{"compound": "Mg₅Zr₃Ta", "space_group": "Imm2, orthorhombic", "method": "PET-OMAD-S (machine-learned potential)", "conventional cell volume [Å³]": 388.2, "number of atoms in the cell": 18, "volume per atom [Å³]": 21.57}
{"compound": "BaCu2S2", "space_group": "I4/mmm", "method": "PBEsol", "cell volume [Å³]": 182.7, "number of formula units Z": 2, "volume per atom [Å³]": 18.27}
{"compound": "C₁₂H₃₆Cl₁₂O₆S₆Tc₃", "space_group": "P1̄, triclinic", "method": "rVV10", "cell volume (Z = 1) [Å³]": 993.8}
{"compound": "CaMnAsBr", "space_group": "Pmm2, orthorhombic", "method": "MACE-MPA-0 (machine-learned potential)", "remark": "not the ground state", "volume of the conventional unit cell (Z = 1) [Å³]": 102.5}
{"compound": "LaTaCoAu", "space_group": "Amm2, orthorhombic", "method": "PBEsol", "volume of the unit cell (8 atoms) [Å³]": 161.4}
{"compound": "NaAgSiF₆", "space_group": "P2₁2₁2₁, orthorhombic", "method": "r2SCAN", "cell volume (Z = 4) [Å³]": 487.1}
{"compound": "NiPtCuIn", "space_group": "F4̄3m, cubic", "method": "r2SCAN", "conventional cell volume (16 atoms) [Å³]": 226.6}
{"compound": "CuGa₂O₂(PO₄)", "space_group": "C2/m, monoclinic", "method": "HSE06", "unit cell volume (40 atoms) [Å³]": 765.6, "volume per atom [Å³]": 19.14}